[r²SCAN+rVV10] Ag2CaCl9Cs3 (P-3m1): ε1 at 633 nm = 1.3, imaginary part of the relative permittivity at 633 nm = 2.2
[r2SCAN] AlIrLaZn (R3m): ε1 at 633 nm = -6.6, imaginary part of the relative permittivity at 633 nm = 11
[r2SCAN] Au3Mg5Sr (Cmcm): ε1 at 633 nm = -15, imaginary part of the relative permittivity at 633 nm = 12
[r2SCAN] B2CoFeY (I-4m2): ε1 at 633 nm = 1.7, imaginary part of the relative permittivity at 633 nm = 14
[r2SCAN] La2Mg4CuAu (Amm2): ε1 at 633 nm = -12, imaginary part of the relative permittivity at 633 nm = 23
[r2SCAN] AlHfY (P4/nmm): ε1 at 633 nm = -6.7, imaginary part of the relative permittivity at 633 nm = 15
[r2SCAN] FeNi7 (Fm-3m): ε1 at 633 nm = -15, imaginary part of the relative permittivity at 633 nm = 26
[r2SCAN] CaMg2Rh (Pnma): ε1 at 633 nm = -6.5, imaginary part of the relative permittivity at 633 nm = 13
[r2SCAN] Sb3Si3Y10 (P-62m): ε1 at 633 nm = 3.9, imaginary part of the relative permittivity at 633 nm = 15
[r2SCAN] Bi2GaIn8 (Immm): ε1 at 633 nm = -34, imaginary part of the relative permittivity at 633 nm = 23
[r2SCAN] Ta4W3Mo (Pmmm): ε1 at 633 nm = -3.1, imaginary part of the relative permittivity at 633 nm = 15
[r2SCAN] AgCuPd6 (P4/mmm): ε1 at 633 nm = -12, imaginary part of the relative permittivity at 633 nm = 17